orthorhombic LiLu2Se3 (space group Immm) by DFT-r2SCAN -> E above hull 8 meV atom⁻¹, E_coh 4.84 eV atom⁻¹, total density of states (TDOS) at E_F 0.26 per eV per atom, bare Sommerfeld coefficient 3.72 mJ/(mol K²), theoretical density 7.53 g/cm3
tetragonal Ca2Ge3Pt4Sn (space group P-4m2) by DFT-r2SCAN -> E above hull 35 meV atom⁻¹, E_coh 4.99 eV atom⁻¹, total density of states (TDOS) at E_F 0.42 per eV per atom, bare Sommerfeld coefficient 9.9 mJ/(mol K²), theoretical density 10.17 g/cm3, ΔE_f with SOC -0.789 eV atom⁻¹
Hf4GeAs (space group P4/mcc) by DFT-r2SCAN -> E above hull 19 meV atom⁻¹, E_coh 6.16 eV atom⁻¹, total density of states (TDOS) at E_F 0.34 per eV per atom, bare Sommerfeld coefficient 4.80 mJ/(mol K²), theoretical density 12.5 g/cm3, ΔE_f with SOC -0.792 eV atom⁻¹
cubic AgCa3O (space group Pm-3m) by DFT-r2SCAN -> E above hull 74 meV atom⁻¹, E_coh 3.74 eV atom⁻¹, total density of states (TDOS) at E_F 0.40 per eV per atom, bare Sommerfeld coefficient 4.65 mJ/(mol K²), theoretical density 3.65 g/cm3